Calculated properties

formula & symmetry & system & method & remark & result & lab value \\
\hline
Cd$_3$CoC$_4$O$_{12}$ & R$\bar{3}$ & - & PBE+U & - & largest atomic spin magnetic moment 2.760 μ_B & - \\
LiPt$_2$Cu & Cmmm & - & r2SCAN & - & mass density 14.33 g/cm^3; cohesive energy E$_c$ 4.59 eV/atom; density of states at the Fermi level 0.68 per eV per atom & - \\
Cs6PdAu2 & P-31m & - & r²SCAN+rVV10 & - & mass density 3.67 g/cm^3; decomposition energy ΔE$_d$ (compound minus competing phases) 92 meV per atom; cohesive energy E$_c$ 1.92 eV/atom; density of states at the Fermi level 0.53 per eV per atom & - \\
L12 scandium trialuminide & - & +1.6% equibiaxial strain in (111) & r2SCAN & - & electronic DOS in a window of about ±0.2 eV centered on the Fermi energy 0.315 states/eV per atom; average Fermi velocity 7.499 10⁵ m/s; direction-averaged Drude plasma frequency 5.852 eV; free-carrier plasma energy in the ab plane 5.849 eV; unscreened plasma frequency along c 5.856 eV; orientation-averaged ρλ product 13.33 10⁻¹⁶ Ω m² & - \\
gamma′-Fe$_3$PdN & - & transition: Curie & PBE linear response, mean field & - & mean-field Curie temperature from linear-response theory 1230 K & - \\
KH4ClF4 & C2 & - & r²SCAN+rVV10 & - & decomposition energy ΔE$_d$ (compound minus competing phases) 14 meV per atom & - \\
Li$_3$BrF$_6$ & Cm & - & HSE06 & - & net magnetization 0.0 μB/atom & - \\
SnSiO4 & I-4 & -3.6% uniaxial strain along [001] & LDA & - & computed minimum direct band gap 3.486 eV & - \\
rhodium metal & Fm$\bar{3}$m & 15 GPa & PET-OMAD-S (machine-learned potential) & - & B$_0$ 384 GPa & Rh (Fm-3m) at ambient pressure: bulk modulus = 270.4 GPa (300 K) \\
orthorhombic BaSrHf2O6 & Imm2 & - & HSE06 & - & cell volume per atom 14 A^3/atom & - \\
CsAsCl4 & P-1 & - & r²SCAN+rVV10 & - & E$_{form}$ -1.4 eV/atom & - \\
MgY$_2$GeS$_6$ & P$\bar{6}$m2 & 8 GPa & PBEsol & - & computed band gap E$_g$ 0.0 eV & - \\
K2ZnF4 & I4/mmm & - & SevenNet-l3i5 (machine-learned potential) & without LO-TO splitting & highest-frequency Γ mode without LO–TO splitting 385 1/cm & - \\
CrF6 & R-3 & - & HSE06 & - & computed lowest direct bandgap 3.46 eV & - \\
BaP$_2$O$_5$F$_2$ & C2 & - & r2SCAN & - & static relative permittivity 8 & - \\
W$_3$MoC$_4$ & P$\bar{6}$m2 & - & r2SCAN & - & mass density 13.88 g/cm^3; decomposition energy ΔE$_d$ (compound minus competing phases) 1 meV per atom; cohesive energy E$_c$ 7.67 eV/atom; density of states at the Fermi level 0.16 per eV per atom & - \\